Mg3ZnO4 (magnesium zinc oxide) (Pmmm, No. 47), O vacancy defect, site 2s at 0.5 0 0.24 by r²SCAN with HSE06 band edges (remark: further charges may be stable) -> E(+/2+) - E_VBM 2.35 eV, E_CBM - E(+/2+) 2.53 eV, E(0/+) - E_VBM 2.80 eV, E_CBM - E(0/+) 2.08 eV